DFT results

GGA-PBEsol gives SrAl2Se4 in P4/nbm a volume of the unit cell (Z = 2) of 362.2 Å³. GGA-PBEsol predicts that InZnSb (indium zinc antimonide) in P4/nmm has a conventional cell volume (Z = 2) of 144.1 Å³. PET-OMAD-S (machine-learned potential) gives Cs2Li2ZrSe4 (cesium lithium zirconium selenide) in C222 a conventional cell volume (18 atoms) of 554.5 Å³. r²SCAN predicts that TbBiSe3 in R3m has a unit-cell volume (hexagonal axes, Z = 3) of 445.7 Å³ and a volume per atom of 29.71 Å³. r²SCAN predicts that Ag3YBr6 (silver yttrium bromide) in Fm-3m has a unit-cell volume (40 atoms) of 1316 Å³. r²SCAN predicts that intermetallic Tm2Cu3Be in P6_3/mmc has a unit cell volume (Z = 2) of 187.0 Å³ and a volume per atom of 15.58 Å³. PET-MAD-S 1.6 (machine-learned potential) predicts that Cu4RbCsCl4I2 in Pm has a volume of the unit cell (12 atoms) of 337.2 Å³. r²SCAN predicts that intermetallic Mn4NiRh2Pd in I4/mmm has a volume of the conventional unit cell of 222.1 Å³, a number of atoms in the cell of 16 and a volume per atom of 13.88 Å³. GGA-PBEsol predicts that YLiSeTe in P3m1 has a volume of the unit cell (4 atoms) of 100.6 Å³. r²SCAN predicts that MgSc3N (magnesium scandium nitride) in Pm-3m has a cell volume of 92.31 Å³ and a number of formula units Z of 1. r²SCAN predicts that Cu4SnN4 (copper tin nitride) in P-43m has a volume of the conventional unit cell (Z = 1) of 107.2 Å³. r2SCAN+rVV10 predicts that RbMgZrSe3 (rubidium magnesium zirconium selenide) in P2_1/m has a unit-cell volume of 338.5 Å³ and a number of formula units Z of 2. r²SCAN predicts that ZnCo2S4 (zinc cobalt sulfide) in Fd-3m has a cell volume V of 879.8 Å³ and a number of formula units Z of 8. r²SCAN gives Na3AlF6 (sodium aluminum fluoride) in R-3 a cell volume V (hexagonal axes) of 354.6 Å³, a number of atoms in the cell of 30 and a volume per atom of 11.82 Å³. MACE-MPA-0 (machine-learned potential) predicts that FeCo2CSn in P4/mmm has a cell volume V of 56.17 Å³ and a number of atoms in the cell of 5. r2SCAN+rVV10 gives CsY2AgSe4 (cesium yttrium silver selenide) in Cmcm a unit cell volume of 901.4 Å³, a number of atoms in the cell of 32 and a volume per atom of 28.17 Å³.